{"compound": "NbVO4", "space_group": "C2, No. 5", "method": "HSE06", "sizes of the largest moments within atomic spheres (V) [μB]": 1.54}
{"compound": "LaNiAgSi2", "space_group": "P4/nmm", "system": "(100) surface, 8.3 Å film", "method": "LDA", "work function [eV]": 4.13}
{"compound": "Ti4V3Mo4", "space_group": "C2/m", "method": "r²SCAN", "log moment slope with log volume": 7.79, "hydrostatic bulk modulus [GPa]": 158}
{"compound": "InGaS3", "space_group": "Cmc21, No. 36", "method": "ensemble Monte Carlo (on r2SCAN's valleys corrected by HSE06)", "mean velocity of electrons over their first 50 nm at 100 kV/cm [10⁷ cm/s]": 1.42, "drift velocity of electrons at 100 kV/cm [10⁷ cm/s]": 1.24}
{"compound": "HfCuSn", "space_group": "P63/mmc, No. 194", "method": "OFR2", "remark": "doubtful: it includes the strain energy of another functional's geometry", "energy relative to the P63mc structure [meV/atom]": 14.50}
{"compound": "Sr3SeO6", "space_group": "Cc, No. 9", "method": "HSE06", "calculated band gap [eV]": 4.44}
{"compound": "CaMn(BO3)2", "space_group": "R-3, No. 148", "system": "300 K", "method": "r2SCAN+U", "lattice thermal conductivity [W/(m K)]": 14, "isotopically pure lattice thermal conductivity [W/(m K)]": 14, "lattice thermal conductivity in 100 nm grains [W/(m K)]": 8.8, "lattice thermal diffusivity [mm²/s]": 5.4, "isochoric heat capacity [MJ/(m³ K)]": 2.55, "heat capacity weighted anharmonic linewidth percent of frequency": 0.99}
{"compound": "SrMg2As2", "space_group": "P-3m1, No. 164", "system": "hole trapped by its own lattice distortion", "method": "r2SCAN+rVV10", "remark": "no self-trapped carrier was found", "trapping energy [eV]": 0.00}